| Compound | Symmetry | Case | Method | Remark | Result |
|---|---|---|---|---|---|
| Hf6In2S | Fm-3m | - | DFT (r2SCAN) | - | ratio of bulk to shear moduli (K/G) 2.19; longitudinal sound velocity 4.01 km/s; S-wave velocity VS 2.14 km/s; vm 2.39 km/s; Debye temperature θD 256 K; amorphous limit of the lattice thermal conductivity 0.60 W m-1 K-1 |
| GaAlN2 | Pmc21 | Ga vacancy, in the growth that favours it most | r2SCAN with HSE06 band edges | - | formation energy in the +3 charge state with the Fermi level at the valence band maximum 5.37 eV; formation energy in the -2 charge state with the Fermi level at the valence band maximum 11.28 eV; formation energy in the -3 charge state with the Fermi level at the valence band maximum 14.33 eV |
| amorphous O0.6667Hf0.3333 | - | ruthenium incorporated on the hafnium site, averaged over sites, EF = E_VBM, μ_Ru and μ_Hf from the hcp metals | DFT (r2SCAN) | the same calculation in HSE06 failed its lab check; a learned potential made the glass | defect formation energy (q = +2) 7.26 eV; defect formation energy (q = +1) 7.49 eV; defect formation energy (q = 0) 8.87 eV; defect formation energy (q = -1) 11.05 eV; defect formation energy (q = -2) 13.80 eV |
| TiFeCoIn | F-43m | on the lattice of TiFeCoAl | DFT (PBEsol) | - | mean nearest-neighbour (NN) spacing 2.484 angstrom; avg. NN distance at the In site (8 neighbors) 2.484 angstrom |
| Ga2Al4P3Sb3 | P-4m2, no. 115 | - | hybrid DFT (HSE06) | doubtful: it includes the strain energy of another functional's geometry | formation energy from the elements -0.38 eV per atom |
| lead nickel fluoride (PbNiF6) | R-3, no. 148 | - | r2SCAN+U | - | 11 component of the elastic stiffness tensor in Voigt notation 56.1 GPa; 12 component of the elastic stiffness tensor in Voigt notation 0.1 GPa; 13 component of the elastic stiffness tensor in Voigt notation 29.9 GPa; 33 component of the elastic stiffness tensor in Voigt notation 84.2 GPa; 44 component of the elastic stiffness tensor in Voigt notation 44.3 GPa; 14 component of the elastic stiffness tensor in Voigt notation -19.6 GPa |
| Sr5SnS6 | C2/m | - | r2SCAN+rVV10 shifted to the HSE06 gap | - | zero-frequency electronic refractive index 2.29; high-frequency dielectric constant 5.23; real refractive index (589 nm) 2.42; static electronic birefringence 0.003; birefringence (λ = 589 nm) 0.005; V-number 13 |
| layered hexagonal MgMoN2 | - | - | DFT (r2SCAN) | - | electric field gradient Vzz at Mg -0.15 ×10²¹ V/m²; asymmetry parameter of the electric field gradient at Mg 0.00; magnitude of the Mg quadrupole coupling constant 0.724 MHz; highest nuclear quadrupole resonance frequency of magnesium 0.217 MHz; electric field gradient Vzz at Mo -4.47 ×10²¹ V/m²; asymmetry parameter of the electric field gradient at Mo 0.00 |
| barium palladium fluoride (BaPdF4) | I4/mcm, no. 140 | element: F | r2SCAN-L | - | mean ¹⁹F isotropic shielding 539 ppm; σ(¹⁹F) spread between sites 0 ppm |
| intermetallic Nb5Sn | Cmmm, no. 65 | - | DFT (r2SCAN) | - | bandwidth of hyperbolic dispersion 0.00 eV; mean interband ε″ (800–2500 nm) 51 |
| zirconium scandium copper silicide (ZrScCu2Si2) | P21/m, no. 11 | - | DFT (r2SCAN) | - | formation energy from the elements -0.69 eV per atom |
| tetragonal silicon(IV) sulfide | - | biaxially strained by -1.6% in the (100) plane | SG4 | - | calculated direct gap Eg,dir 2.884 eV |
| Ba8Au5F | I-4 | - | DFT (r2SCAN) | - | DOS(EF) (with SOC) 0.69 per eV per atom |
| intermetallic MnFe2Pd3 | P4/mmm, no. 123 | - | LDA (VWN) | not the ground state | magnetic moment per atom 1.76 Bohr magnetons per atom |
| intermetallic TaAlCu4 | F-43m, no. 216 | - | HISS | - | lowest zone-centre optic mode frequency (negative when imaginary) 67.18 cm-1 |
| magnesium zirconium nitride (Mg4ZrN4) | P-1, no. 2 | zirconium on the magnesium site, 2i site at (0.24, 0.55, 0.93), under the growth conditions most favorable for the defect | r2SCAN with HSE06 band edges | further charges may be stable | defect formation enthalpy with the Fermi energy at midgap -0.77 eV |